Computed values

At the DFT (PBEsol) level, cubic GaInCa6O2 (No. 225) shows a conventional cell volume of 871.9 Å³ and a number of formula units Z of 4.

At the PET-OMAD-S (machine-learned potential) level, triclinic Sn2CuLa8 (No. 2) shows a conventional cell volume of 325.4 Å³, a number of formula units Z of 1 and a volume per atom of 29.58 Å³.

At the DFT-LDA level, LiBi (P63/mmc) shows a conventional cell volume of 86.87 Å³, a number of atoms in the cell of 4 and a volume per atom of 21.72 Å³.

At the r2SCAN meta-GGA level, BaSrAl2Nb2O10 (C2) shows a conventional cell volume of 438.0 Å³, a number of formula units Z of 2 and a volume per atom of 13.69 Å³.

At the HSE06+D3 level, orthorhombic Ba3AgP8F48 (No. 38) shows a conventional cell volume of 1723 Å³, a number of formula units Z of 2 and a volume per atom of 14.36 Å³.

At the r2SCAN meta-GGA level, tetragonal SnAu2La2 (No. 127) shows a conventional cell volume of 267.2 Å³, a number of formula units Z of 2 and a volume per atom of 26.72 Å³.

According to r2SCAN+rVV10, rhombohedral PrTlTe2 (No. 166) has a conventional cell volume (hexagonal axes, 12 atoms) of 438.4 Å³ and a volume per atom of 36.53 Å³.

At the HSE06 hybrid DFT level, B2 CuPd shows a conventional cell volume (2 atoms) of 27.04 Å³.